Simulation summary

Q: What does r2SCAN give for TlCr3Se5 (space group C2/m, monoclinic)?
A: The electron density-of-states effective mass is 2.0 m_0, the effective DOS Nc (T = 300 K) is 6.8e+19 cm⁻³, the energy separation to the next conduction band of the same spin is 0.05 eV, the exchange splitting between the conduction band minima of the two spin channels is 0.08 eV, the hole eff. mass is 3.0 m_0 and the hole DOS mass mdh is 1.9 m_0.

Task: estimate the r2SCAN+rVV10 result for P63/mmc MoSe2(0001) on F-43m InP(110).
Answer: work of interfacial separation 0.273 J/m², d_min (film–substrate) 3.33 Å and interface dipole barrier -0.0505 eV

Task: estimate the rVV10 result for SnPb5O8 (space group P-1, triclinic).
Answer: formation enthalpy -1.28 eV/atom

Q: What does r2SCAN give for Ag2Mo2O7 (space group P-1)?
A: The highest longitudinal-optic (LO) polar mode frequency is 943 cm-1.

Task: estimate the r2SCAN+rVV10 result for a (1 0 0)-oriented surface of LiSrBi (space group Pnma, orthorhombic) (a half layer of Sr termination above Li, Bi, Bi, Li, 2 Sr and Li).
Answer: unoccupied surface-state position below the conduction band edge 0.60 eV and tensile surface stress τ averaged over in-plane directions 0.1 N/m

Q: What does r2SCAN+rVV10 give for C15H18ClNO (space group P-1, triclinic)?
A: The hole mass 4° off the (010) normal is 9.3 m_0 and the hole effective mass along the a axis is 16 m_0.

Task: estimate the r2SCAN result for a (0 0 1)-oriented surface of Pt5Ni7 (space group C2/m, monoclinic) (film 11.0 angstroms in thickness).
Answer: theoretical E_gap 0.00 eV

Q: What does PBEsol give for ordered Ba0.75Ca0.25PAs (space group Cm, monoclinic)?
A: The formation enthalpy is -0.75 eV/atom.

Task: estimate the r2SCAN+U result for MgVO2 (space group P4/mmm, tetragonal).
Answer: V/N 9.8 Å3/atom

Task: estimate the r2SCAN+U result for Fr2LiMoF6 (space group Fm-3m, cubic).
Answer: theoretical smallest direct band-gap energy Eg,dir 4.91 eV and theoretical SOC-corrected band gap 4.82 eV

Task: estimate the HSE06 with spin–orbit coupling result for the ZnSe0.3125Te0.6875/MgSe0.6875Te0.3125 heterojunction on InP(001).
Answer: conduction band offset Ec(MgSe0.6875Te0.3125) − Ec(ZnSe0.3125Te0.6875) 0.089 eV, valence band offset Ev(ZnSe0.3125Te0.6875) − Ev(MgSe0.6875Te0.3125) 0.737 eV, theoretical band gap of ZnSe0.3125Te0.6875 1.854 eV and theoretical band gap of MgSe0.6875Te0.3125 2.680 eV

Task: estimate the HSE06 result for CaIrO3 (space group Pnma, orthorhombic).
Answer: minimum electron effective mass m*e,min over all directions 0.29 m_0, me* (heaviest direction) 1.1 m_0, electron density-of-states effective mass 1.0 m_0, effective DOS Nc (T = 300 K) 2.6e+19 cm⁻³, hole eff. mass 1.5 m_0 and effective mass of holes mh along the lowest-mass direction 1.1 m_0

Task: estimate the HSE06 with spin–orbit coupling result for hole carriers in cristobalite-like GeSe2 (space group I-42d, tetragonal).
Answer: Seebeck coefficient at 900 K and a carrier concentration of 1e+18 cm⁻³ 711 uV/K, Seebeck coefficient at 900 K and a carrier concentration of 1e+19 cm⁻³ 513 uV/K, Seebeck coefficient at 900 K and a carrier concentration of 1e+20 cm⁻³ 324 uV/K and Seebeck coefficient at 900 K and a carrier concentration of 1e+21 cm⁻³ 167 uV/K

Q: What does r2SCAN with HSE06 band edges give for the Ni_Cd defect in CdBeSe2 (space group Pna21, orthorhombic) (remark: further charges may be stable)?
A: The photoluminescence linewidth at 300 K for recombination of a valence-band hole with the defect in charge state -1 is 0.26 eV.

Q: What does PET-OMat-S (machine-learned potential) give for Ag2HgSnS2Se2 (space group Cm, monoclinic)?
A: The S-wave velocity of the polycrystalline material is 1.584 km s⁻¹ and the θD from elastic constants is 176.6 K.

Task: estimate the r2SCAN+rVV10 result for tetragonal AgGaS2 (101) with a tetragonal AgAlSe2 (101) overlayer (remark: not checked against measurements).
Answer: valence band offset Ev(AgAlSe2) − Ev(AgGaS2) 0.13 eV and conduction band offset Ec(AgAlSe2) − Ec(AgGaS2) 0.32 eV

Q: What does PET-MAD, in a cluster expansion on structures that the potential relaxed and DFT didn't give for Si2ON2 (space group Ima2, orthorhombic) (pair: N O) (remark: or higher)?
A: The order–disorder temperature TOD from a cluster expansion (CE) of ML-potential energies is 4000 K and the temperature at which the structure becomes fully disordered in a cluster expansion trained on machine-learning potential energies is 4000 K.

Q: What does HSE06 give for SrPdGa (space group P-6m2, hexagonal) (remark: doubtful: it includes the strain energy of another functional's geometry)?
A: The formation enthalpy is -0.70 eV/atom.

Task: estimate the r2SCAN+U result for Cu2NiSiO5 (space group C2/m, monoclinic).
Answer: stabilisation energy of non-collinear magnetic order with respect to the lowest-energy collinear order 0.5 meV per magnetic atom, stabilisation energy of non-collinear magnetic order at fixed crystal structure 0.4 meV per magnetic atom, stabilisation energy of non-coplanar magnetic order with respect to the lowest-energy planar or collinear order 0.0 meV per magnetic atom, energy gain of the lowest magnetic state found (collinear or noncollinear) over the trial's own order 0.5 meV per magnetic atom, spin-spin angle θij of the nearest noncollinear pair 80 ° and net magnetisation per magnetic atom with non-collinear spins allowed 0.00 μ_B

Task: estimate the optB86b-vdW result for GeSi2As3 (space group C2/m, monoclinic).
Answer: density ρ 4.27 g/cm³ and energy relative to competing phases 9 meV/atom

Q: What does r2SCAN give for WRh6Sn (space group P4/mmm)?
A: The Fermi-level DOS including spin-orbit effects is 0.56 per eV per atom.

Q: What does r2SCAN give for a (1 0 -2)-oriented surface of CuMg(SeO4)2 (space group P21/c, monoclinic) (O termination above a half layer of Cu and O)?
A: The surface energy γ is 0.47 J/m².

Task: estimate the PBEsol result for In4NPAs2 (space group Amm2, orthorhombic).
Answer: V/N 23.9 Å3/atom

Q: What does r2SCAN give for BaCuZn (space group P-6m2, hexagonal)?
A: The per-atom electron population of the occupied Ba(5p) states is 6.0, the Ba 5p-band center vs. EF (occupied states) is -13.93 eV, the per-atom electron population of the occupied Cu(3d) states is 9.9, the Cu 3d-band center vs. EF (occupied states) is -2.91 eV, the per-atom electron population of the occupied Zn(3d) states is 10 and the Zn 3d-band center vs. EF (occupied states) is -7.45 eV.

Q: What does mBEEF give for ordered In0.4Al0.6P0.4Sb0.6 (space group R3m, rhombohedral)?
A: The formation enthalpy is -0.29 eV/atom.

Task: estimate the r2SCAN result for beta-MoSi2.
Answer: electron density-of-states effective mass 0.89 m_0, effective DOS Nc (T = 300 K) 2.1e+19 cm⁻³, energy separation between the two lowest conduction bands 0.60 eV, hole eff. mass 0.51 m_0, hole DOS mass mdh 1.0 m_0 and Nv at 300 K 2.6e+19 cm⁻³

Q: What does r2SCAN+rVV10 give for Fr2NaI (space group P4/mmm, tetragonal)?
A: The mean Bader effective charge QB of Fr is 0.63 e, the mean Bader effective charge QB of Na is -0.40 e and the mean Bader effective charge QB of I is -0.86 e.

Q: What does LDA give for KPS3 (space group Immm, orthorhombic)?
A: The V/N is 23.0 Å3/atom.

Task: estimate the r2SCAN+rVV10 result for C12H34Cl2N2O2 (space group P-1, triclinic).
Answer: formation enthalpy -0.33 eV/atom

Task: estimate the HSE06 result for LiMgBeAlTe4 (space group I-4).
Answer: theoretical smallest direct band-gap energy Eg,dir 2.98 eV and theoretical SOC-corrected band gap 2.71 eV

Task: estimate the r2SCAN+rVV10 result for PtTeS (space group P3m1, trigonal).
Answer: optical dielectric constant (real part, 633 nm) 6.6 and imaginary part of the dielectric constant at a wavelength of 633 nm 25

Task: estimate the PBEsol result for VCu3 (space group P4/mmm, tetragonal).
Answer: near-Fermi-level density of states (DOS, window half-width ≈ 0.2 eV) 0.732 states/eV per atom and average Fermi velocity 3.671 10⁵ m/s